First-principles data

r2SCAN meta-GGA predicts that CoGaV3Se8 (R3m) has a C$_{V}$,m at 50 K of 84 J/(mol K), a C$_{V}$,m at 100 K of 196 J/(mol K), a C$_{V}$,m at 200 K of 280 J/(mol K), a C$_{V}$,m at 298 K of 303 J/(mol K), a C$_{V}$,m at 600 K of 318 J/(mol K) and a C$_{V}$,m at 1000 K of 322 J/(mol K).

r2SCAN meta-GGA predicts that YBO$_{3}$ (Cmcm) has a C$_{V}$,m at 50 K of 7.0 J/(mol K), a C$_{V}$,m at 100 K of 26.5 J/(mol K), a C$_{V}$,m at 200 K of 57.5 J/(mol K), a C$_{V}$,m at 298 K of 78.0 J/(mol K), a C$_{V}$,m at 600 K of 107.0 J/(mol K) and a C$_{V}$,m at 1000 K of 117.5 J/(mol K).

r2SCAN meta-GGA predicts that Sr$_{5}$Ta$_{4}$O$_{15}$ (P$\bar{3}$c1) has a C$_{V}$,m at 50 K of 98 J/(mol K), a C$_{V}$,m at 100 K of 235 J/(mol K), a C$_{V}$,m at 200 K of 396 J/(mol K), a C$_{V}$,m at 298 K of 475 J/(mol K), a C$_{V}$,m at 600 K of 559 J/(mol K) and a C$_{V}$,m at 1000 K of 583 J/(mol K).

When Mn3C (Pnma) is measured, the heat capacity is 93.43 J/(mol K) (298.15 K). r2SCAN meta-GGA predicts that Mn$_{3}$C (Pnma) has a C$_{V}$,m at 50 K of 11.6 J/(mol K), a C$_{V}$,m at 100 K of 40.8 J/(mol K), a C$_{V}$,m at 200 K of 72.8 J/(mol K), a C$_{V}$,m at 298 K of 85.2 J/(mol K), a C$_{V}$,m at 600 K of 95.6 J/(mol K) and a C$_{V}$,m at 1000 K of 98.4 J/(mol K).

r2SCAN+U gives BaVAs$_{2}$O$_{8}$ (P2$_{1}$/c) a C$_{V}$,m at 50 K of 49 J/(mol K), a C$_{V}$,m at 100 K of 104 J/(mol K), a C$_{V}$,m at 200 K of 176 J/(mol K), a C$_{V}$,m at 298 K of 218 J/(mol K), a C$_{V}$,m at 600 K of 270 J/(mol K) and a C$_{V}$,m at 1000 K of 288 J/(mol K).

r2SCAN meta-GGA gives Mg$_{4}$GeSi (P4/mmm) a C$_{V}$,m at 50 K of 22.2 J/(mol K), a C$_{V}$,m at 100 K of 74.4 J/(mol K), a C$_{V}$,m at 200 K of 121.8 J/(mol K), a C$_{V}$,m at 298 K of 136.2 J/(mol K), a C$_{V}$,m at 600 K of 146.4 J/(mol K) and a C$_{V}$,m at 1000 K of 148.2 J/(mol K).

r2SCAN+U gives Sr$_{4}$CrTaO$_{8}$ (Cmmm) a C$_{V}$,m at 50 K of 56 J/(mol K), a C$_{V}$,m at 100 K of 141 J/(mol K), a C$_{V}$,m at 200 K of 239 J/(mol K), a C$_{V}$,m at 298 K of 284 J/(mol K), a C$_{V}$,m at 600 K of 329 J/(mol K) and a C$_{V}$,m at 1000 K of 342 J/(mol K).

r2SCAN meta-GGA predicts that Cu$_{2}$MgSiSe$_{2}$S$_{2}$ (C2) has a C$_{V}$,m at 50 K of 53.6 J/(mol K), a C$_{V}$,m at 100 K of 107.2 J/(mol K), a C$_{V}$,m at 200 K of 160.0 J/(mol K), a C$_{V}$,m at 298 K of 179.2 J/(mol K), a C$_{V}$,m at 600 K of 193.6 J/(mol K) and a C$_{V}$,m at 1000 K of 197.6 J/(mol K).